Computed values

[DFT (r2SCAN)] BaAg2InSn [Imm2]: cell volume V (10 atoms) = 271.4 Å³
[DFT (r2SCAN)] cubic MgAl5O8 [F-43m]: unit cell volume (Z = 4) = 537.6 Å³
[r²SCANh] orthorhombic Ba2AgBiTi4O12 [Amm2]: unit-cell volume = 509.6 Å³, number of atoms in the cell = 40
[DFT (r2SCAN)] half-Heusler ScPtBi: unit cell volume = 273.8 Å³, number of formula units Z = 4
[DFT (r2SCAN)] monoclinic Nb2NiGe2 [C2/m]: unit cell volume (Z = 4) = 302.6 Å³
[DFT (PBEsol)] tetragonal caesium lithium yttrium chloride [I4/mmm]: volume of the unit cell = 555.9 Å³, number of formula units Z = 2, volume per atom = 27.79 Å³
[DFT (r2SCAN)] orthorhombic ZnPb3Se2Te2 [Cmmm]: unit cell volume (Z = 2) = 474.4 Å³
[DFT (PBEsol)] zinc-blende GaSb [F-43m]: conventional cell volume (8 atoms) = 228.4 Å³, volume per atom = 28.54 Å³
[DFT (r2SCAN)] MoPt2-type VNi2: unit cell volume = 66.60 Å³, number of formula units Z = 2, volume per atom = 11.10 Å³
[r²SCAN+rVV10] triclinic GaTi4VO12 [P1]: cell volume (18 atoms) = 185.0 Å³, volume per atom = 10.28 Å³
[DFT (PBEsol)] trigonal CsRbCdFeH6 [P3m1]: unit cell volume (10 atoms) = 159.0 Å³
[r²SCAN+rVV10] Mg2HgSeS2 [Cmc21]: cell volume (24 atoms) = 589.0 Å³
[AM05] cubic SrCu4Sn [F-43m]: unit cell volume (24 atoms) = 385.7 Å³
[DFT (r2SCAN)] rhombohedral InIr3S6 [R3]: cell volume (hexagonal axes) = 530.1 Å³, number of formula units Z = 3, volume per atom = 17.67 Å³
[DFT-LDA] tetragonal ZnLuAlTe4 [I-4]: unit cell volume (14 atoms) = 453.1 Å³
[HISS] hcp indium metal: volume of the unit cell (2 atoms) = 53.12 Å³
[DFT (r2SCAN)] trigonal La2Pd6In [P-3m1]: volume of the unit cell (9 atoms) = 180.5 Å³
[DFT (r2SCAN)] Au2HfIn [P4/mmm]: volume of the unit cell (4 atoms) = 78.40 Å³, volume per atom = 19.60 Å³
[r²SCAN+D4] triclinic Pt5C2O2Cl10 [P1]: unit cell volume = 436.1 Å³, number of formula units Z = 1, volume per atom = 22.95 Å³
[DFT (r2SCAN)] B2Al2NP3 [P3m1]: unit cell volume = 107.8 Å³, number of atoms in the cell = 8, volume per atom = 13.47 Å³
[DFT (r2SCAN)] orthorhombic Fe7Cu4Si3 [Cmmm]: cell volume = 318.6 Å³, number of atoms in the cell = 28, volume per atom = 11.38 Å³
[PET-OMat-S (machine-learned potential)] tetragonal TiPtAl2 [P4/mmm]: conventional cell volume (Z = 1) = 62.05 Å³
[hybrid DFT (HSE06)] cubic Ba2IrNiO6 [Fm-3m]: cell volume (40 atoms) = 518.7 Å³
[hybrid DFT (HSE06)] trigonal Hf2TiPt9 [P-3m1]: unit cell volume = 188.0 Å³, number of atoms in the cell = 12